Formula	Space group	Method	⟨m_h*⟩ [m_e]
Lu₃Sb₅O₁₂	No. 217	r2SCAN, averaged at 300 K, over all directions	6.79
Be2GeSiN4	I-4	r2SCAN, averaged at 300 K, over all directions	0.93